Crystal  Symmetry  Theory  Result
monoclinic SnHg3Se2F6  C2/m, monoclinic  r2SCAN  average Bader volume of Hg 24.7 Å3; average Bader volume of Sn 9.3 Å3; average Bader volume of Se 27.2 Å3; average Bader volume of F 15.2 Å3
triclinic Cu2KTeCl8  P-1, triclinic  r2SCAN+U+rVV10  average Bader volume of K 22.1 Å3; average Bader volume of Cu 13.7 Å3; average Bader volume of Te 17.2 Å3; average Bader volume of Cl 30.2 Å3
DyCo3B2  P6/mmm  r2SCAN  average Bader volume of Dy 13.9 Å3; average Bader volume of Co 11.1 Å3; average Bader volume of B 8.4 Å3
monoclinic Y2SmRb3S6  C2/m, monoclinic  r2SCAN+rVV10  average Bader volume of Rb 27.2 Å3; average Bader volume of Sm 17.9 Å3; average Bader volume of Y 14.7 Å3; average Bader volume of S 33.3 Å3
monoclinic Rb3AsCl6  P2_1/c, monoclinic  r2SCAN+rVV10  average Bader volume of Rb 28.3 Å3; average Bader volume of As 13.9 Å3; average Bader volume of Cl 34.9 Å3
monoclinic NbTa3Ti  C2/m, monoclinic  r2SCAN  average Bader volume of Ti 11.4 Å3; average Bader volume of Ta 20.0 Å3; average Bader volume of Nb 17.9 Å3
tetragonal Ba2OTe  P4/nmm, tetragonal  r2SCAN+rVV10  average Bader volume of Ba 27.5 Å3; average Bader volume of O 16.3 Å3; average Bader volume of Te 55.5 Å3
orthorhombic NbGe  P2_12_12_1, orthorhombic  r2SCAN  average Bader volume of Nb 15.6 Å3; average Bader volume of Ge 18.2 Å3
tetragonal AgHfY2  P4/mmm, tetragonal  r2SCAN  average Bader volume of Y 18.6 Å3; average Bader volume of Hf 34.6 Å3; average Bader volume of Ag 29.1 Å3
orthorhombic TlAuNa4  Fmmm, orthorhombic  r2SCAN  average Bader volume of Na 12.1 Å3; average Bader volume of Au 41.1 Å3; average Bader volume of Tl 68.0 Å3
monoclinic In2Tl3LiI6  C2/m, monoclinic  r2SCAN+rVV10  average Bader volume of Li 4.6 Å3; average Bader volume of Tl 33.8 Å3; average Bader volume of In 31.4 Å3; average Bader volume of I 49.2 Å3
monoclinic Y2TeSeS  C2/m, monoclinic  r2SCAN+rVV10  average Bader volume of Y 16.0 Å3; average Bader volume of Te 48.4 Å3; average Bader volume of Se 31.5 Å3; average Bader volume of S 32.0 Å3
rhombohedral Sn6In12Ag  R-3, rhombohedral  r2SCAN  average Bader volume of Ag 21.8 Å3; average Bader volume of In 26.0 Å3; average Bader volume of Sn 28.1 Å3
orthorhombic In4Au2La  Pnma, orthorhombic  r2SCAN  average Bader volume of La 23.5 Å3; average Bader volume of Au 26.3 Å3; average Bader volume of In 22.0 Å3
monoclinic YbGeBr4  P2/m, monoclinic  r2SCAN+rVV10  average Bader volume of Yb 16.6 Å3; average Bader volume of Ge 18.0 Å3; average Bader volume of Br 36.7 Å3
hexagonal Ni3Co4  P6_3/m, hexagonal  r2SCAN  average Bader volume of Co 10.5 Å3; average Bader volume of Ni 10.7 Å3
V4ZnSnC2  P-6m2  r2SCAN  average Bader volume of V 9.8 Å3; average Bader volume of Zn 18.2 Å3; average Bader volume of Sn 21.8 Å3; average Bader volume of C 11.1 Å3
hexagonal Hf4GeC3  P6_3/mmc, hexagonal  r2SCAN  average Bader volume of Hf 12.0 Å3; average Bader volume of Ge 23.3 Å3; average Bader volume of C 14.0 Å3
tetragonal Zn4Pt15Pd  P4/mmm, tetragonal  r2SCAN  average Bader volume of Pd 13.5 Å3; average Bader volume of Pt 16.3 Å3; average Bader volume of Zn 9.7 Å3
Ni(SO4)2  R3  r2SCAN+U  average Bader volume of Ni 8.7 Å3; average Bader volume of S 3.5 Å3; average Bader volume of O 15.7 Å3
Y2IrPd3Ge4  P-4m2  r2SCAN  average Bader volume of Y 15.7 Å3; average Bader volume of Ir 21.8 Å3; average Bader volume of Pd 20.0 Å3; average Bader volume of Ge 16.8 Å3
Lu2WO6  C2/c  r2SCAN  average Bader volume of Lu 11.6 Å3; average Bader volume of W 9.4 Å3; average Bader volume of O 12.8 Å3
orthorhombic Tm2BaO4  Pnma, orthorhombic  r2SCAN  average Bader volume of Ba 21.8 Å3; average Bader volume of Tm 12.4 Å3; average Bader volume of O 14.4 Å3
triclinic C22H26CuF6N6O2Si  P-1, triclinic  r2SCAN+rVV10  average Bader volume of F 14.5 Å3